DFT results

crystal & symmetry & functional & hole eff. mass (c direction) [m0] & hole effective mass along a [m0] & m_h* along b [m0] \\
\hline
orthorhombic Bi₃CoO₆ & Cmc2₁ & r²SCAN+U & 1.9 & 14 & 45 \\